First-principles data

Ba3S5Zn2 (space group P2_1/m, no. 11) | HSE06 | calculated least direct gap 2.89 eV
Hf5N5OS (space group Cm, no. 8) | PBE | volume 13 Å³/atom
cubic boron monoarsenide (space group F-43m, no. 216), -2.4% biaxial strain parallel to (001) | GW (G₀W₀@PBE) | calculated band gap 1.5 eV [measured: unstrained BAs (zincblende, F-43m): band gap 1.82 eV]
Br6Cs2GaI (space group C2/c, no. 15) | r2SCAN+rVV10 | energy above competing phases 24 meV/atom
CoIrRu2(1 0 0) slab (space group I4/mmm, no. 139), slab thickness = 3.7 Å | PBE | mean distance to the nearest neighbour 2.441 Å | distance between the film's outermost nuclei 1.717 Å | shortest distance between two atoms 2.428 Å
KNa2O4V (space group Pmn2_1, no. 31), start: r²SCAN | GW (G₀W₀@r2SCAN) | calculated band gap 6.9 eV
Si(111) with mixed H/I/OH termination (1/3 ML each) under −2% strain | VASP (PBE) (remark: counted from the hydrogen-terminated face) | added surface stress -0.0317 N/m
rubidium perchlorate (space group I-4, no. 82) | r2SCAN+rVV10 | density 3.27 g/cm³ | cohesive energy 3.03 eV/atom [measured: RbClO4 (Pnma): density 3.01 g/cm³]
Cr2SiB2 (space group P63/mmc) | r²SCAN | volume 10 Å³/atom
L12 scandium trialuminide, under 10 GPa | PET-MAD-S 1.6 (machine-learned potential) (remark: without LO-TO splitting) | highest zone-center phonon 388 cm-1
AgCuSb2 (space group P-3m1, no. 164) | PET-OMat-S (machine-learned potential) | lowest optical phonon at the zone centre (negative if imaginary) 67.57 cm⁻¹
Al2Br2CuSe3 (space group P-3m1, no. 164) | r2SCAN+D4 | magnetic moment 0.0 μB/atom
C54 Al2Ru | PET-OMAD-S (machine-learned potential) | bulk modulus 165 GPa
Lu2PdRh (space group Fm-3m, no. 225) | phonons alone in r2SCAN, at 300 K | mean free path of electrons at 300 K in r2SCAN 16.6 nm
FeHPO3 (space group P-1) | r2SCAN+U (remark: the magnetic order is undecided) | magnetic moment 0.0 μB/atom
antifluorite dipotassium hexachloroplatinate (space group Fm-3m, no. 225) | r2SCAN+rVV10 | density 3.58 g/cm³ | energy above competing phases -145 meV/atom | cohesive energy 3.28 eV/atom [measured: density 3.499 g/cm³ (cubic, 297 K)]